Calculated properties

compound & space group & functional & result \\
\hline
Hf4NiGe4 & C2/m & PET-OMat-S (machine-learned potential) & unit cell volume (18 atoms) 313.8 Å³; volume per atom 17.44 Å³ \\
InGaI2 & Amm2 & r²SCAN+rVV10 & volume of the conventional unit cell (8 atoms) 269.4 Å³ \\